formula  symmetry  functional  result
L21 ZrRu₂Sn  -  HISS  conventional cell volume (Z = 4) 260.4 Å³
B4 Ce1 Ta4  Pmmn  PBE  unit cell volume (18 atoms) 235.3 Å³
Ge2 La1 Os2  I4/mmm  HSE06  cell volume (10 atoms) 187.4 Å³
C1 N1 Ta3  P6₃mc  r2SCAN  unit cell volume 124.5 Å³; number of formula units Z 2
C4 Nb1 V3  Pm3̄m  r2SCAN  cell volume 76.77 Å³; number of formula units Z 1
GeO  P213  HSE06  volume of the conventional unit cell (8 atoms) 115.3 Å³; volume per atom 14.41 Å³
O8 Sr1 Ti1 V2  P3̄m1  PBEsol  volume of the unit cell (Z = 1) 173.7 Å³
ZrNiIn  Pmma  r2SCAN  unit-cell volume (Z = 6) 321.1 Å³
lithium hexafluorostannate  P3̄1m  PBEsol  unit cell volume 97.38 Å³; number of formula units Z 1
L12 Pd3Sn  Pm-3m  PBEsol  unit cell volume (4 atoms) 62.79 Å³
TlCuTiTe3  P21/m  r2SCAN+rVV10  volume of the conventional unit cell (Z = 2) 324.1 Å³
strontium aluminum niobate  Fm3̄m  TM  unit cell volume (Z = 4) 473.4 Å³
Ag2 Cu1 Rb1 Se1 Te1  Cm  PBEsol  cell volume V 369.9 Å³; number of formula units Z 2
NaInO2  I-42d  PBE  cell volume V (16 atoms) 263.5 Å³
Ir2 Si2 Sr1  I4/mmm  PBEsol  unit cell volume (10 atoms) 174.5 Å³
Mo1 S2 Se2 W1  P6̄m2  PET-OMAD-S+D3(BJ) (machine-learned potential)  cell volume V 105.4 Å³; number of formula units Z 1
Cs1 I2 K1  R3̄m  r2SCAN+rVV10  cell volume V (hexagonal axes) 591.8 Å³; number of formula units Z 3; volume per atom 49.32 Å³
Na1 Pd3 Si2  Imm2  r2SCAN  cell volume V 391.9 Å³; number of formula units Z 4
ruthenium tetraoxide  C2/c  LDA  volume of the conventional unit cell 264.4 Å³; number of atoms in the cell 20
N3 Ti1 Zr2  I4/mmm  PBE  volume of the unit cell 136.9 Å³; number of atoms in the cell 12
Mo1 S3 Se1 V1  P3m1  SCAN+rVV10  cell volume 110.5 Å³; number of atoms in the cell 6; volume per atom 18.42 Å³
Co1 In1 La2  P4/mmm  r2SCAN  unit cell volume (4 atoms) 108.3 Å³
C3 Ta1 Ti1 V1  Imm2  r2SCAN  unit-cell volume 121.2 Å³; number of atoms in the cell 12; volume per atom 10.10 Å³
Co2 Ni3 Pt4  C2/m  EAM (force field)  unit-cell volume 224.5 Å³; number of formula units Z 2
ThCr2Si2-type BaRu2As2  I4/mmm  revPBE  volume of the unit cell (Z = 2) 223.8 Å³
Ru8 Sn1  I4/mmm  PET-OMat-S (machine-learned potential)  cell volume V 262.1 Å³; number of formula units Z 2
Al2 As3 Ga1 In1 Sb1  Cm  r2SCAN  unit cell volume (16 atoms) 411.7 Å³
Cd3Hg3S3TeSe2  P31m  PET-OMAD-S (machine-learned potential)  cell volume (12 atoms) 331.5 Å³
As1 In3 N1 P1  P3m1  LDA  unit cell volume (6 atoms) 134.9 Å³
Bi4 Ni1 Sc1 Zn3  R3m  r2SCAN+rVV10  volume of the conventional unit cell (hexagonal axes) 714.1 Å³; number of formula units Z 3
Al5 Cu1 Pt1 Sr1  Imm2  PBEsol  unit-cell volume (Z = 2) 290.8 Å³; volume per atom 18.18 Å³
Be1 Co1 Cu1  P4/mmm  PBEsol  cell volume V (Z = 2) 57.12 Å³